DFT results

Q: What does r2SCAN+rVV10 give for NaLiTl2Te2 (Ibam, No. 72)?
A: The electrons per atom (filled shells, Tl 6s) is 1.9, the band centre from the valence band top (filled shells, Tl 6s) is -4.82 eV, the electrons per atom (filled shells, Tl 6p) is 1.1, the electrons per atom (filled shells, Te 5s) is 1.8, the band centre from the valence band top (filled shells, Te 5s) is -10.11 eV and the electrons per atom (filled shells, Te 5p) is 4.8.

Q: What does r2SCAN+rVV10 give for Mo3SnS7Te (P3m1, No. 156)?
A: The volume is 20 Å³ per atom.

Q: What does DFT-r2SCAN give for Y3Ga2Al3 (Cmcm)?
A: The states at the Fermi level per eV per atom of its element (Y 4d) is 0.77, the states at the Fermi level per eV per atom of its element (Ga 4s) is 0.024, the states at the Fermi level per eV per atom of its element (Ga 4p) is 0.19 and the states at the Fermi level per eV per atom of its element (Al 3p) is 0.23.

Task: estimate the r2SCAN+rVV10 result for Ba5PtSe4 (I4/mmm, No. 139) (temp. 600 K).
Answer: frequency below which heat is carried (50%) 48 cm-1 and frequency below which heat is carried (90%) 97 cm-1